Calculated properties

compound, space group, case, functional, remark, result, measured
Sc4Co2Cu, R-3m, -, DFT-PBEsol, -, volume per atom 16.8 A^3/atom, -
orthorhombic Sc₂SeS₂, Fddd, -, r²SCAN+rVV10, -, E_form -2.13 eV per atom, -
BaZn3V2O8(OH)2, R-3m, "Zn vacancy, in the growth that favours it most", r²SCAN with HSE06 band edges, "By its imaginary polar vibration the perfect crystal would distort at 0 K, and these numbers are for the undistorted form", formation energy at the VBM for charge state +2 2.44 eV; formation energy at the VBM for charge state +1 2.67 eV; formation energy at the VBM for charge state -2 5.65 eV, -
orthorhombic Sr₃Co₂Sn₇, Cmmm, -, DFT (r2SCAN), -, modulus of rigidity (G) 27.2 GPa; tensile modulus 70.0 GPa; Poisson ratio (ν) 0.29; crystal density 6.55 g/cm3; K 55.2 GPa; universal elastic anisotropy index 0.36, -
"Er₃Si₅ on top of silicon(110), with segregated Be", -, -, r²SCAN with HSE06 band edges, this method failed its lab check; 4f levels left out, Ec − EF at the interface 0.34 eV; EF − Ev at the interface 0.78 eV, -
tetragonal Ti₅SiB₂, I4/mcm, -, DFT (r2SCAN), -, modulus of rigidity (G) 104 GPa; tensile modulus 258 GPa; Poisson ratio (ν) 0.24; crystal density 4.47 g/cm3; K 162 GPa; universal elastic anisotropy index 0.13, -
triclinic Li₂AgZnF₆, P1, -, DFT (r2SCAN), -, shortest Li–F bond length 1.86 Å; shortest Zn–F bond length 1.98 Å; shortest Ag–F bond length 2.09 Å, -
trigonal Li₂TiF₆, P3̄1m, -, DFT-PBEsol, doubtful, hole conductivity effective mass (directional harmonic mean) 2.133 mₑ, -
rhombohedral La₂Fe₃Co, R3̄m, -, DFT (r2SCAN), -, Co quadrupolar coupling constant CQ (absolute value) 10.2 MHz; highest-frequency Co NQR line 2.18 MHz; electric field gradient (EFG) Vzz at iron nuclei -5.45 ×10²¹ V/m²; asymmetry parameter of the electric field gradient at Fe 0.20, -
rhombohedral Cu₄SnP₁₀, R3m, -, DFT (r2SCAN), -, band-gap shift per unit pressure -59.6 meV/GPa; computed change in band gap per unit volumetric strain 3.92 eV; computed direct-gap volume deformation potential aV 2.34 eV; K 65.8 GPa, -
Pd5Al, C2/m, on the lattice of Pd5Sn, PET-MAD-S 1.6 (machine-learned potential), without LO-TO splitting, ω_max(Γ) 194 cm-1, -
tetragonal HfNbO₄, I4̄m2, -, DFT-PBEsol, -, computed Eg 0.00 eV, -
monoclinic Ti₂Au₃Al, P2/m, -, DFT (r2SCAN), -, bandgap calculated with spin–orbit coupling (SOC) 0.00 eV, -
tetragonal Ti₂CoIr₂CuIn₂, P4̄m2, -, DFT (r2SCAN), -, plasma frequency 3.45 eV; Fermi velocity vF (rms) 3.57 ×10⁵ m/s; bulk resistivity × electron mean free path 15.2 ×10⁻¹⁶ Ω m²; lowest Drude plasma frequency 3.45 eV; largest principal plasma frequency 3.47 eV; figure of merit ρλ along the optimal transport axis 15.1 ×10⁻¹⁶ Ω m², -
orthorhombic K₃VSi₂O₇, Cmcm, -, r²SCAN+U, -, formation energy relative to the convex hull 0.0 meV atom⁻¹; crystal density 3.14 g/cm3, -
In5Sn6, C2/m, -, DFT (r2SCAN), -, In-5s N(EF) per eV per In atom 0.12; In-5p N(EF) per eV per In atom 0.25; Sn-5s N(EF) per eV per Sn atom 0.064; Sn-5p N(EF) per eV per Sn atom 0.38, -
Ti2CrNi, Fm-3m, -, DFT (r2SCAN), -, Js 0.033 T; Fermi-level spin polarization 23 %, -
orthorhombic Li₃AgS₂, Ibam, -, hybrid DFT (HSE06), -, computed Eg 3.18 eV, -
tetragonal YB₂C₂, P4/mbm, CB electrons, HSE06 + spin-orbit coupling, -, absolute Seebeck coefficient S(T = 900 K) at doping level N = 1e+18 cm⁻³ -12 μV/K; absolute Seebeck coefficient S(T = 900 K) at doping level N = 1e+19 cm⁻³ -12 μV/K; absolute Seebeck coefficient S(T = 900 K) at doping level N = 1e+20 cm⁻³ -12 μV/K; absolute Seebeck coefficient S(T = 900 K) at doping level N = 1e+21 cm⁻³ -10 μV/K, -
CaV(CO3)2, R-3, -, r²SCAN+U, -, rms displacement of O along c at 298 K 0.116 Å; rms displacement of O perpendicular to c at 298 K 0.090 Å, -
SrIrIn3Ga, Pmma, -, DFT (r2SCAN), -, Im ε_inter at ħω = 0.5 eV 16; Im ε_inter at ħω = 0.75 eV 13; Im ε_inter at ħω = 1 eV 13; Im ε_inter at ħω = 1.25 eV 14; Im ε_inter at ħω = 1.5 eV 17; Im ε_inter at ħω = 2 eV 27, -
Li2ZnSnSe4, Pc, "Se vacancy, site 2a at 0.87 0.35 0.75", hybrid DFT (HSE06), further charges may be stable, trap level Et − Ev (2+/1+) 0.74 eV; trap depth Ec − Et (2+/1+) 1.84 eV; trap level Et − Ev (1+/0) 0.85 eV; trap depth Ec − Et (1+/0) 1.72 eV, -
magnesium oxide (001) (rock salt structure)/gold(001) interface, -, -, r²SCAN+rVV10, this method failed a lab check: a work of adhesion's change between two substrates, reversible work per unit area to separate the interface into two free surfaces 0.790 J/m²; Wad (capped at 2γ_metal) 0.793 J/m²; wetting angle 116 °, "Au on MgO: work of adhesion 0.67 J/m² ((100) face, solid metal particles, ultrahigh vacuum, HRTEM particle shape)"
tetragonal Ba₂GaO₃F, P4/nmm, -, r²SCAN + spin-orbit coupling, -, hole-band spin splitting 0.00 meV; valence-band spin-splitting constant 0.00 eV Å; conduction-electron spin splitting 0.00 meV; conduction-band spin-splitting coefficient α 0.00 eV Å, -